| Crystal | Symmetry | Case | Method | Remark | Result |
|---|---|---|---|---|---|
| monoclinic HfO2 | P21/c | Al on Hf's site next to Mg on Hf's site | DFT-HSE06 | the host may rearrange around Al_Hf–Mg_Hf(-1) | E$_{bind}$ (Al$_{Hf}^{1-}$ + Mg$_{Hf}^{0}$ -> (Al$_{Hf}$–Mg$_{Hf}$)$^{1-}$, positive means attraction) 1.10 eV |
| monoclinic ZrO2 | P21/c | Nb on Zr's site next to interstitial F | PBE0 | Nb_Zr–F_i(+2) can rearrange into a lower defect; Nb_Zr–F_i(+2) is lower with its parts further apart; Nb_Zr–F_i can rearrange into a lower defect; the host may rearrange around Nb_Zr–F_i(+2); F_i(+1) can rearrange into a lower defect; F_i can rearrange into a lower defect | E$_{bind}$ (Nb$_{Zr}^{1+}$ + F$_{i}^{1+}$ -> (Nb$_{Zr}$–F$_{i}$)$^{2+}$, positive means attraction) -0.17 eV |
| alpha-quartz SiO2 | P3221 | Hf on Si's site next to N on O's site | PBE0 | - | E$_{bind}$ (Hf$_{Si}^{0}$ + N$_{O}^{1+}$ -> (Hf$_{Si}$–N$_{O}$)$^{1+}$, positive means attraction) 0.19 eV; E$_{bind}$ (Hf$_{Si}^{0}$ + N$_{O}^{0}$ -> (Hf$_{Si}$–N$_{O}$)$^{0}$, positive means attraction) -0.24 eV; E$_{bind}$ (Hf$_{Si}^{0}$ + N$_{O}^{1-}$ -> (Hf$_{Si}$–N$_{O}$)$^{1-}$, positive means attraction) -0.21 eV |
| cuprite (Cu$_2$O) | - | chlorine-nitrogen pair (ClO–NO) | DFT-HSE06 | Cl_O–N_O can rearrange into a lower defect | E$_{bind}$ (Cl$_{O}^{1+}$ + N$_{O}^{0}$ -> (Cl$_{O}$–N$_{O}$)$^{1+}$, positive means attraction) 0.55 eV; E$_{bind}$ (Cl$_{O}^{1+}$ + N$_{O}^{1-}$ -> (Cl$_{O}$–N$_{O}$)$^{0}$, positive means attraction) 1.05 eV |
| sinoite (N$_2$OSi$_2$) | - | vacancy-vacancy pair (VO–VSi) | DFT-r2SCAN | the host may rearrange around v_Si(-2); v_Si can rearrange into a lower defect | E$_{bind}$ (Vac$_{O}^{0}$ + Vac$_{Si}^{2-}$ -> (Vac$_{O}$–Vac$_{Si}$)$^{2-}$, positive means attraction) 3.09 eV |
| hafnon (HfO$_4$Si) | - | boron-fluorine pair (BSi–FO) | PBE0 | the host may rearrange around F_O(-1) | E$_{bind}$ (B$_{Si}^{1-}$ + F$_{O}^{1-}$ -> (B$_{Si}$–F$_{O}$)$^{2-}$, positive means attraction) -0.35 eV |
| GaInO$_4$Zn | P2/m, #10 | nitrogen-tungsten pair (NO–WIn), ordered arrangement of the alloy atoms | DFT-HSE06 | - | E$_{bind}$ (Fermi energy at the conduction band edge, positive means attraction) 0.97 eV; E$_{bind}$ (neutral pair from neutral constituents, positive means attraction) 1.83 eV |
| 4H-CSi | P6$_3$mc, #186 | gallium-silicon pair (GaSi–SiC) | DFT-HSE06 | Ga_Si–Si_C(+5) can rearrange into a lower defect; Ga_Si–Si_C(+5) may not be converged; Ga_Si–Si_C can rearrange into a lower defect | E$_{bind}$ (Ga$_{Si}^{0}$ + Si$_{C}^{1+}$ + 4 h⁺ -> (Ga$_{Si}$–Si$_{C}$)$^{5+}$, positive means attraction) 1.43 eV |
| anatase (O$_2$Ti) | - | hydrogen-hydrogen pair (H$_{i}$–H$_{i}$) | DFT-HSE06 | - | E$_{bind}$ (H$_{i}^{1+}$ + H$_{i}^{1+}$ -> (H$_{i}$–H$_{i}$)$^{2+}$, positive means attraction) 0.00 eV |
| OZn | - | silver-fluorine pair (AgZn–FO) | DFT-HSE06 | - | E$_{bind}$ (Fermi energy at the valence band edge, positive means attraction) 0.24 eV; E$_{bind}$ (Fermi energy at mid-gap, positive means attraction) 0.91 eV; E$_{bind}$ (Fermi energy at the conduction band edge, positive means attraction) 0.91 eV; E$_{bind}$ (neutral pair from neutral constituents, positive means attraction) 2.30 eV |
| GaN | - | arsenic-vacancy pair (AsN–VGa) | DFT-r2SCAN | As_N–v_Ga can rearrange into a lower defect | E$_{bind}$ (As$_{N}^{0}$ + Vac$_{Ga}^{1-}$ -> (As$_{N}$–Vac$_{Ga}$)$^{1-}$, positive means attraction) 3.21 eV; E$_{bind}$ (As$_{N}^{0}$ + Vac$_{Ga}^{2-}$ -> (As$_{N}$–Vac$_{Ga}$)$^{2-}$, positive means attraction) 2.59 eV; E$_{bind}$ (As$_{N}^{0}$ + Vac$_{Ga}^{3-}$ -> (As$_{N}$–Vac$_{Ga}$)$^{3-}$, positive means attraction) 1.77 eV |
| c-In$_2$O$_3$ | - | carbon-titanium pair (CO–TiIn) | DFT-HSE06 | - | E$_{bind}$ (Fermi energy at the conduction band edge, positive means attraction) 0.62 eV; E$_{bind}$ (neutral pair from neutral constituents, positive means attraction) 0.62 eV |